Calculated properties

DFT (r2SCAN) gives Y₂Zr₈O₁₉ in P-4m2 an electronic contribution to the dielectric constant from r2SCAN of 4.94.
DFT (r2SCAN) gives Mg2GeO4 in Fd-3m an electronic contribution to the dielectric constant from r2SCAN of 3.17.
DFT (r2SCAN) gives RbTiF₅ in Imma an electronic contribution to the dielectric constant from r2SCAN of 2.16.
DFT (r2SCAN) predicts that ZnAlON in Pmc21 has an electronic contribution to the dielectric constant from r2SCAN of 4.16.
DFT (r2SCAN) gives MgTe₂O₅ in Pbcn an electronic contribution to the dielectric constant from r2SCAN of 4.15.